Computed values

Q: What does r2SCAN give for tetragonal Ba2TaNbO5N (P4/nmm, tetragonal)?
A: The conventional cell volume (Z = 2) is 276.0 Å³.

Task: estimate the PBEsol+SOC result for beta-Mg3As2 (P-3m1, trigonal).
Answer: conventional cell volume 105.0 Å³, number of formula units Z 1 and volume per atom 21.00 Å³

Task: estimate the HSEsol result for TiAu2Al (P63/mmc).
Answer: conventional cell volume 134.2 Å³ and number of formula units Z 2

Q: What does r2SCAN+U give for trigonal TlCoIO6 (P312, trigonal)?
A: The conventional cell volume (9 atoms) is 110.7 Å³.

Q: What does r2SCAN give for hexagonal Mg3Ir3Zn2B (P-62m, hexagonal)?
A: The conventional cell volume (Z = 1) is 122.8 Å³.

Q: What does r2SCAN+rVV10 give for triclinic In3AsTe6 (P-1, triclinic)?
A: The conventional cell volume is 668.2 Å³ and the number of formula units Z is 2.

Q: What does SCAN give for cubic Mn3SnN (Pm-3m, cubic) (remark: doubtful)?
A: The conventional cell volume is 68.33 Å³ and the number of atoms in the cell is 5.

Task: estimate the r2SCANh result for monoclinic HfSnO4 (P2/c, monoclinic).
Answer: conventional cell volume 144.0 Å³ and number of atoms in the cell 12

Q: What does PBEsol give for In3AlSb4 (Pm)?
A: The conventional cell volume (8 atoms) is 264.8 Å³.

Task: estimate the SevenNet-0 (machine-learned potential) result for monoclinic Pb5Se2Te3 (C2/m, monoclinic).
Answer: conventional cell volume (20 atoms) 665.9 Å³

Task: estimate the PBEsol result for orthorhombic TiPd2 (Immm, orthorhombic).
Answer: conventional cell volume (Z = 2) 89.01 Å³ and volume per atom 14.84 Å³

Task: estimate the PET-MAD-S 1.6 (machine-learned potential) result for monoclinic Li2LuYSe4 (P2/m, monoclinic).
Answer: conventional cell volume (Z = 1) 180.5 Å³

Task: estimate the r2SCAN+rVV10 result for tetragonal CsScPd5Te2 (P4/mmm, tetragonal).
Answer: conventional cell volume (9 atoms) 202.5 Å³ and volume per atom 22.50 Å³

Task: estimate the r2SCAN result for Li2BaSi2O6 (P21).
Answer: conventional cell volume (22 atoms) 284.0 Å³ and volume per atom 12.91 Å³

Q: What does SevenNet-0 (machine-learned potential) give for orthorhombic NaAgS (Pnma, orthorhombic)?
A: The conventional cell volume (12 atoms) is 285.1 Å³ and the volume per atom is 23.75 Å³.

Q: What does LAK give for Be2GaSi2N5 (Cc)?
A: The conventional cell volume (40 atoms) is 360.8 Å³.